Simulation summary

Compound; Symmetry; Theory; Result
GaAl3Li2Sc4; Amm2; hybrid DFT (HSE06); "volume of the conventional unit cell 399.8 Å³; number of formula units Z 2"
LuScMg4Rh4; P4/mmm; DFT (r2SCAN); "cell volume V 171.2 Å³; number of formula units Z 1"
BaSrTi2O6; Amm2; MACE-MPA-0 (machine-learned potential); "volume of the unit cell 257.7 Å³; number of atoms in the cell 20; volume per atom 12.88 Å³"
CuBa2O3; P42/mmc; r2SCAN+U; "volume of the conventional unit cell (Z = 2) 205.2 Å³; volume per atom 17.10 Å³"
WYO4Br; P-1; hybrid DFT (HSE06); "unit-cell volume 506.8 Å³; number of atoms in the cell 28"
Zr3Au; P4/mmm; r2SCAN+SOC; "unit-cell volume 86.03 Å³; number of formula units Z 1"
InZnMn4N2; P-6m2; DFT (r2SCAN); "unit cell volume 106.3 Å³; number of formula units Z 1"
SiGe; I-4m2; DFT-PBE; "cell volume 69.06 Å³; number of atoms in the cell 4"
Zn4Ag2Ca; I4/mmm; DFT (r2SCAN); "unit cell volume 243.3 Å³; number of atoms in the cell 14; volume per atom 17.38 Å³"
mercury(II) molybdate; I41/a; HSEsol; volume of the unit cell (Z = 4) 301.4 Å³
Ru2Ga2Cu3CaO12; Pn-3; DFT (r2SCAN); "conventional cell volume 398.8 Å³; number of formula units Z 2"
VGaCs4P4; I222; DFT-PBE; "unit cell volume (Z = 2) 695.9 Å³; volume per atom 34.80 Å³"